Computed values

[GGA-PBEsol] HP3-silicon(IV) sulfide: lowest zone-centre optic mode frequency (negative when imaginary) = 114.7 cm-1
[GGA-PBEsol] FeAs2 [Pnnm], at 10 GPa: lowest zone-centre optic mode frequency (negative when imaginary) = 134.0 cm-1, κ_l,avg (300 K) = 52.79 W/m-K, Tr(κ_L)/3 at room temperature with zero isotopic mass variance = 53.15 W/m-K